Calculated properties

crystal & symmetry & system & theory & remark & result & measured \\
\hline
HfSiC$_{2}$ & Pmn2$_{1}$ & - & r²SCAN & - & formation energy per atom -0.32 eV/atom & - \\
Ca$_{2}$MgAsN & P4/mmm & - & r²SCAN & - & principal component of the electric field gradient at the calcium site -8.25 ×10²¹ V/m²; electric field gradient asymmetry η at the calcium nucleus 0.13; size of the Ca NMR quadrupolar coupling C$_{Q}$ 8.14 MHz; highest Ca NQR frequency 1.74 MHz; principal component of the electric field gradient at the magnesium site -5.89 ×10²¹ V/m²; electric field gradient asymmetry η at the magnesium nucleus 0.00 & - \\
Rb$_{3}$Mn$_{2}$Cl$_{4}$F$_{3}$ & Imm2 & - & r²SCAN+U shifted to the HSE06 gap & - & refractive index along the a axis at 589 nm 1.60; refractive index n along [010] at λ = 589 nm 1.63; n$_{c}$(589 nm) 1.66 & - \\
BaAgGe & Imm2 & - & r²SCAN & - & lightness (L*) 76; a* 0.00; colour coordinate b* -2; C* 2 & - \\
silver gallium ditelluride & I$\bar{4}$2d & - & r²SCAN & - & formation energy per atom -0.34 eV/atom & formation enthalpy = -140.2 kJ/mol \\
CaInF5 & Immm & - & r²SCAN & - & mean Bader effective charge Q$_{B}$ of Ca 1.73 e; mean Bader effective charge Q$_{B}$ of In 2.23 e; mean Bader effective charge Q$_{B}$ of F -0.79 e & - \\
C8H5F6NO4S2 & Fdd2 & - & r²SCAN+rVV10 & - & mean Bader effective charge Q$_{B}$ of C 0.51 e; mean Bader effective charge Q$_{B}$ of H 0.09 e; mean Bader effective charge Q$_{B}$ of O -1.33 e; mean Bader effective charge Q$_{B}$ of N -1.47 e; mean Bader effective charge Q$_{B}$ of S 3.14 e; mean Bader effective charge Q$_{B}$ of F -0.66 e & - \\
AgAl$_{4}$ & R$\bar{3}$m & - & PET-OMat-S (machine-learned potential) & - & atomic volume 16.6 Å3/atom & - \\
Sc$_{6}$GeS$_{3}$ & P2$_{1}$/m & - & r²SCAN & - & calculated density 3.67 g/cc; signed distance to the hull of all other phases (positive above) 57 meV per atom; E$_{coh}$ per atom 5.15 eV/atom; electronic density of states at the Fermi level N(E$_{F}$) 0.68 per eV per atom & - \\
HfSn$_{2}$Se$_{6}$ & R$\bar{3}$ & under uniaxial strain of +1.2% in the [11$\bar{2}$0] direction & rVV10 & - & lowest zone-center optical phonon frequency (negative if imaginary) 19.01 cm-1 & - \\
Cs$_{3}$Ca$_{2}$PaS$_{6}$ & C2/m & - & r²SCAN+rVV10 & - & formation energy per atom -2.00 eV/atom & - \\
silver tantalate & C2/m & biaxial ε$_{∥}$ = -1.6%, (010) plane & r²SCAN & - & lowest zone-center optical phonon frequency (negative if imaginary) 32.34 cm-1; average high-frequency dielectric constant 4.735; long-wavelength index of refraction (isotropic average) 2.176 & - \\
IrFe6Ru2 & Immm & - & HSE06 & - & net magnetic moment μ 2.31 μ_B/atom & - \\
PZT 75/25 & I4mm & Zr on the Pb site (Zr$_{\mathrm{Pb}}$) & r²SCAN, against HSE06's band edges & - & energy separation between the deepest defect level and the nearest band edge 0.38 eV & - \\
NaEuCl4 & P2/c & - & HSE06 & - & computed smallest direct gap 1.99 eV & - \\
RuIrO4 & I41md & - & r²SCAN & - & imaginary part of the interband dielectric function at 0.5 eV 36; imaginary part of the interband dielectric function at 0.75 eV 30; imaginary part of the interband dielectric function at 1 eV 20; imaginary part of the interband dielectric function at 1.25 eV 16; imaginary part of the interband dielectric function at 1.5 eV 14; imaginary part of the interband dielectric function at 2 eV 6.0 & - \\
LaNiIO$_{6}$ & P312 & for T = 300 K & r²SCAN & - & 3rd-order/2nd-order force ratio in percent for thermal displacements with classical statistics 14; percent of heat-carrying phonon scattering due to four-phonon processes 4; coherences' conductivity κ$_{C}$ as a percentage of total lattice thermal conductivity 3 & - \\
cubic La(100) on Ba$_{2}$PdF$_{6}$(100) & - & - & r²SCAN+rVV10 & this method failed a lab check: work of separation & W$_{sep}$ 5.92 J/m² & - \\
Th$_{4}$CHS & Imma & - & r²SCAN & - & calculated density 9.80 g/cc; signed distance to the hull of all other phases (positive above) 187 meV per atom; E$_{coh}$ per atom 5.97 eV/atom; electronic density of states at the Fermi level N(E$_{F}$) 0.74 per eV per atom & - \\
(021) NiAuF surface & Cmc2$_{1}$ & outermost layer Au, subsurface Au and Ni & r²SCAN & - & E$_{vac}$ − E$_{F}$ 4.30 eV & - \\
Cu3AsSe4 & P-43m & P substituting for Se, 1 in 16 & MACE-MPA-0 (machine-learned potential) & - & substitution energy E$_{sub}$ 0.35 eV & - \\
sodium metathioantimonite & C2/m & - & r²SCAN & - & band gap pressure coefficient -104 meV/GPa; computed hydrostatic deformation potential of the gap (dE_g/dlnV) 2.75 eV; computed slope of the minimum direct gap vs. ln(V/V$_{0}$) 2.75 eV; bulk modulus (K) 26.6 GPa & - \\
Ba$_{5}$MnN$_{5}$ & C2/m & - & r²SCAN & - & net magnetic moment μ 0.00 μ_B/atom & - \\
Mn$_{6}$FeCo$_{5}$ & Immm & - & r²SCAN & - & modulus of rigidity 105 GPa; tensile modulus 261 GPa & - \\